Computed values

[DFT (r2SCAN)] MgCu5 (C2/m, No. 12): volume = 12 Å³/atom